Calculated properties

Formula & Space group & Theory & Result \\
\hline
TiRuF6 & R-3 & DFT (r2SCAN) & unit cell volume (hexagonal axes, Z = 3) 313.9 Å³ \\
Cs$_2$MgSi & Cmcm & SOGGA & unit-cell volume 632.8 Å³; number of atoms in the cell 16 \\
Sr$_2$YAgF$_8$ & I4/mmm & DFT (r2SCAN) & unit cell volume 364.9 Å³; number of formula units Z 2 \\
GaInO3 & P63/mmc & DFT (LDA) & volume of the conventional unit cell (Z = 2) 114.0 Å³ \\